Computed values

Within r²SCAN, Cu in dilute solid solution in CoReB in Pnma, No. 62 is found to have an enthalpy of solution of Cu of 0.82 eV, a Cu solution enthalpy at saturation of 0.82 eV, a Cu-induced volume change per dopant atom of -1.7 Å3 and a ΔH<sub>sol</sub>(saturation) − ΔH<sub>sol</sub>(elemental reference) of 0.00 eV.
Cu in dilute solid solution in TiZr<sub>4</sub>CN<sub>4</sub> in I4/m, No. 87 was studied in r²SCAN, where its enthalpy of solution of Cu equals 1.89 eV, its Cu solution enthalpy at saturation equals 1.89 eV, its Cu-induced volume change per dopant atom equals -1.6 Å3 and its ΔH<sub>sol</sub>(saturation) − ΔH<sub>sol</sub>(elemental reference) equals 0.00 eV.